{"compound": "CaMgGeO₄ olivine", "system": "temp. 300 K", "method": "r2SCAN", "lattice thermal conductivity within one 100 nm grain (a) [W/(m K)]": 3.2, "lattice thermal conductivity within one 100 nm grain (b) [W/(m K)]": 4.9, "lattice thermal conductivity within one 100 nm grain (c) [W/(m K)]": 5.2}
{"compound": "tetragonal Ti₃Ni₄Bi₄", "space_group": "I-42m", "system": "temp. 600 K", "method": "r2SCAN", "lattice thermal conductivity within one 100 nm grain (a) [W/(m K)]": 2.5, "lattice thermal conductivity within one 100 nm grain (b) [W/(m K)]": 2.5, "lattice thermal conductivity within one 100 nm grain (c) [W/(m K)]": 2.1}
{"compound": "MgFeV(P2O7)2", "space_group": "P1", "system": "at 600 K", "method": "r2SCAN+U", "lattice thermal conductivity within one 100 nm grain (a) [W/(m K)]": 1.9, "lattice thermal conductivity within one 100 nm grain (b) [W/(m K)]": 1.6, "lattice thermal conductivity within one 100 nm grain (c) [W/(m K)]": 1.4}
{"compound": "Fe5O8", "space_group": "C2/m", "system": "at 600 K", "method": "r2SCAN+U", "lattice thermal conductivity within one 100 nm grain (a) [W/(m K)]": 2.2, "lattice thermal conductivity within one 100 nm grain (b) [W/(m K)]": 3.1, "lattice thermal conductivity within one 100 nm grain (c) [W/(m K)]": 3.2}
{"compound": "monoclinic aluminium sulphide (Al₂S₃)", "space_group": "Cc", "system": "temp. 300 K", "method": "r2SCAN", "lattice thermal conductivity within one 100 nm grain (a) [W/(m K)]": 5.4, "lattice thermal conductivity within one 100 nm grain (b) [W/(m K)]": 4.2, "lattice thermal conductivity within one 100 nm grain (c) [W/(m K)]": 7.2}
{"compound": "monoclinic WO₂F", "space_group": "C2/c", "system": "temp. 300 K", "method": "r2SCAN+U", "lattice thermal conductivity within one 100 nm grain (a) [W/(m K)]": 9.7, "lattice thermal conductivity within one 100 nm grain (b) [W/(m K)]": 11, "lattice thermal conductivity within one 100 nm grain (c) [W/(m K)]": 11}
{"compound": "monoclinic vanadium(III) oxyfluoride (VOF)", "space_group": "P2₁", "system": "temp. 600 K", "method": "r2SCAN+U", "lattice thermal conductivity within one 100 nm grain (a) [W/(m K)]": 4.3, "lattice thermal conductivity within one 100 nm grain (b) [W/(m K)]": 4.7, "lattice thermal conductivity within one 100 nm grain (c) [W/(m K)]": 7.0}
{"compound": "Cs3AlGe2O7", "space_group": "C2/c", "system": "at 300 K", "method": "r2SCAN", "lattice thermal conductivity within one 100 nm grain (a) [W/(m K)]": 0.91, "lattice thermal conductivity within one 100 nm grain (b) [W/(m K)]": 0.46, "lattice thermal conductivity within one 100 nm grain (c) [W/(m K)]": 1.4}
{"compound": "hexagonal Ce₃CuSiS₇", "space_group": "P6₃", "system": "temp. 300 K", "method": "r2SCAN", "lattice thermal conductivity within one 100 nm grain (a) [W/(m K)]": 1.3, "lattice thermal conductivity within one 100 nm grain (b) [W/(m K)]": 1.3, "lattice thermal conductivity within one 100 nm grain (c) [W/(m K)]": 1.9}
{"compound": "orthorhombic lanthanum aluminum oxide (LaAlO₃)", "space_group": "Cmcm", "system": "temp. 600 K", "method": "r2SCAN", "lattice thermal conductivity within one 100 nm grain (a) [W/(m K)]": 1.6, "lattice thermal conductivity within one 100 nm grain (b) [W/(m K)]": 1.7, "lattice thermal conductivity within one 100 nm grain (c) [W/(m K)]": 2.2}
{"compound": "rhombohedral hexalithium uranate (Li₆UO₆)", "space_group": "R-3m", "system": "temp. 600 K", "method": "r2SCAN", "lattice thermal conductivity within one 100 nm grain (a) [W/(m K)]": 3.9, "lattice thermal conductivity within one 100 nm grain (b) [W/(m K)]": 3.9, "lattice thermal conductivity within one 100 nm grain (c) [W/(m K)]": 3.7}
{"compound": "monoclinic bismuth(III) selenite (Bi₂(SeO₃)₃)", "space_group": "P2₁/c", "system": "temp. 300 K", "method": "r2SCAN", "lattice thermal conductivity within one 100 nm grain (a) [W/(m K)]": 0.74, "lattice thermal conductivity within one 100 nm grain (b) [W/(m K)]": 1.0, "lattice thermal conductivity within one 100 nm grain (c) [W/(m K)]": 0.79}
{"compound": "orthorhombic BaMg₂S₃", "space_group": "Immm", "system": "temp. 300 K", "method": "r2SCAN", "lattice thermal conductivity within one 100 nm grain (a) [W/(m K)]": 2.5, "lattice thermal conductivity within one 100 nm grain (b) [W/(m K)]": 3.1, "lattice thermal conductivity within one 100 nm grain (c) [W/(m K)]": 1.6}
{"compound": "trigonal AgMgCrF₆", "space_group": "P-31c", "system": "temp. 600 K", "method": "r2SCAN+U", "lattice thermal conductivity within one 100 nm grain (a) [W/(m K)]": 1.5, "lattice thermal conductivity within one 100 nm grain (b) [W/(m K)]": 1.5, "lattice thermal conductivity within one 100 nm grain (c) [W/(m K)]": 0.66}
{"compound": "tetragonal AgMg₂InSe₄", "space_group": "I-42m", "system": "temp. 300 K", "method": "r2SCAN+rVV10", "lattice thermal conductivity within one 100 nm grain (a) [W/(m K)]": 1.4, "lattice thermal conductivity within one 100 nm grain (b) [W/(m K)]": 1.4, "lattice thermal conductivity within one 100 nm grain (c) [W/(m K)]": 1.1}
{"compound": "LiGeBO4", "space_group": "I-4", "system": "at 600 K", "method": "r2SCAN", "lattice thermal conductivity within one 100 nm grain (a) [W/(m K)]": 6.6, "lattice thermal conductivity within one 100 nm grain (b) [W/(m K)]": 6.6, "lattice thermal conductivity within one 100 nm grain (c) [W/(m K)]": 6.0}
{"compound": "Cr3C2", "space_group": "Pnma", "system": "at 600 K", "method": "r2SCAN", "remark": "metallic, and in good metals electrons carry most of the heat; the lattice part leaves out scattering by electrons, so may be too high", "lattice thermal conductivity within one 100 nm grain (a) [W/(m K)]": 4.7, "lattice thermal conductivity within one 100 nm grain (b) [W/(m K)]": 9.8, "lattice thermal conductivity within one 100 nm grain (c) [W/(m K)]": 4.2}
{"compound": "rhombohedral Al₂(CN₂)₃", "space_group": "R-3c", "system": "temp. 300 K", "method": "r2SCAN", "lattice thermal conductivity within one 100 nm grain (a) [W/(m K)]": 9.5, "lattice thermal conductivity within one 100 nm grain (b) [W/(m K)]": 9.5, "lattice thermal conductivity within one 100 nm grain (c) [W/(m K)]": 13}
{"compound": "orthorhombic Cu₂SiSeS₂", "space_group": "Imm2", "system": "temp. 300 K", "method": "r2SCAN", "lattice thermal conductivity within one 100 nm grain (a) [W/(m K)]": 3.3, "lattice thermal conductivity within one 100 nm grain (b) [W/(m K)]": 1.9, "lattice thermal conductivity within one 100 nm grain (c) [W/(m K)]": 1.7}
{"compound": "CaSF", "space_group": "Cmce", "system": "at 300 K", "method": "r2SCAN", "lattice thermal conductivity within one 100 nm grain (a) [W/(m K)]": 2.1, "lattice thermal conductivity within one 100 nm grain (b) [W/(m K)]": 3.6, "lattice thermal conductivity within one 100 nm grain (c) [W/(m K)]": 3.5}
{"compound": "tetragonal BaCu₂O₄", "space_group": "I4₁/a", "system": "temp. 300 K", "method": "r2SCAN", "lattice thermal conductivity within one 100 nm grain (a) [W/(m K)]": 5.0, "lattice thermal conductivity within one 100 nm grain (b) [W/(m K)]": 5.0, "lattice thermal conductivity within one 100 nm grain (c) [W/(m K)]": 4.6}
{"compound": "triclinic Sr₃Si₂B₆O₁₆", "space_group": "P-1", "system": "temp. 600 K", "method": "r2SCAN", "lattice thermal conductivity within one 100 nm grain (a) [W/(m K)]": 2.7, "lattice thermal conductivity within one 100 nm grain (b) [W/(m K)]": 1.6, "lattice thermal conductivity within one 100 nm grain (c) [W/(m K)]": 3.1}
{"compound": "tetragonal BiNiIrO₆", "space_group": "P4₂nm", "system": "temp. 600 K", "method": "r2SCAN+U", "lattice thermal conductivity within one 100 nm grain (a) [W/(m K)]": 3.8, "lattice thermal conductivity within one 100 nm grain (b) [W/(m K)]": 3.8, "lattice thermal conductivity within one 100 nm grain (c) [W/(m K)]": 3.6}
{"compound": "InAl(BO3)2", "space_group": "R-3", "system": "at 300 K", "method": "r2SCAN", "lattice thermal conductivity within one 100 nm grain (a) [W/(m K)]": 12, "lattice thermal conductivity within one 100 nm grain (b) [W/(m K)]": 12, "lattice thermal conductivity within one 100 nm grain (c) [W/(m K)]": 7.8}